First-principles data

We ran r2SCAN on the (101) UPdGe surface [Pnma] (U2PdGe-terminated, with PdGe beneath) and found that its mean of the two principal surface stresses (tension positive) is 1.1 N/m.
When SiB3 [Imma] is calculated with r²SCAN with spin–orbit coupling, the undoped conductivity σ divided by scattering time τ at 900 K is 0.00069 ×10¹⁸ per Ω m s.
We ran r²SCAN+rVV10 on Ti3VTe8 [R-3m] and found that its partial DOS of Ti 3d states at EF per eV and Ti atom is 0.55, its partial DOS of V 3d states at EF per eV and V atom is 1.88, its partial DOS of Te 5s states at EF per eV and Te atom is 0.004 and its partial DOS of Te 5p states at EF per eV and Te atom is 0.20.
When VSe2 [C2/m] is calculated with r²SCAN+rVV10, the monolayer total magnetic moment is 1.09 μB per formula unit, the layer thickness z_max − z_min from atomic coordinates is 3.08 angstrom, the interlayer spacing in the crystal is 6.30 angstrom and the shortest interatomic distance between layers is 3.76 angstrom.
We ran HSE06 on BaSrFeRuO6 [R-3m] (2/2 SL) and found that its maximum local spin moment is 4.153 μB.
When Ba3As2P [P-62m] is calculated with r²SCAN+rVV10 and r²SCAN (remark: signs depend on the cell's orientation), the piezoelectric coefficient e11 is -0.05 C/m².
We ran r²SCAN+U+rVV10 shifted to the HSE06 gap on BaCaMn2Cl8 [P-3] and found that its threshold energy for direct absorption of 1 per micrometer is 5.61 eV, its calculated optical absorption onset relative to Eg is 0.16 eV, its threshold energy for direct absorption of 10 per micrometer is 6.48 eV, its coefficient of direct absorption for 589 nm light is 0.00 per μm and its ideal solar cell efficiency for a 0.5 μm thick absorber with direct absorption only is 0.0 %.
When CsTi2OSe2 [P4/mmm] is calculated with r2SCAN, the net spin moment is 0.00 μB per atom.
We ran r2SCAN on Mo2MnFe3 [P6_3/mmc] and found that its on-site magnetic moment m_Mo is 0.04 μB and its on-site magnetic moment m_Mn is 2.92 μB.
We ran r2SCAN on LiCu2PSe4 [I-42m] and found that its bandgap (r2SCAN, SOC not included) is 1.13 eV.
When C15H14O5 [P21] is calculated with r²SCAN+rVV10, the number of 2p electrons per carbon atom in filled states is 2.7, the centre of gravity of the occupied C 2p states with respect to the top of the valence band is -4.98 eV, the number of 1s electrons per hydrogen atom in filled states is 0.7, the centre of gravity of the occupied H 1s states with respect to the top of the valence band is -5.71 eV, the number of 2p electrons per oxygen atom in filled states is 4.4 and the centre of gravity of the occupied O 2p states with respect to the top of the valence band is -4.18 eV.
When C14H28N2O12Zn [P-1] is calculated with r²SCAN+rVV10, the elastic stiffness constant C44 is 26.9 GPa, the elastic stiffness constant C55 is 8.3 GPa, the elastic stiffness constant C66 is 5.5 GPa, the elastic stiffness constant C14 is -5.2 GPa, the elastic stiffness constant C15 is 2.0 GPa and the elastic stiffness constant C16 is 1.7 GPa.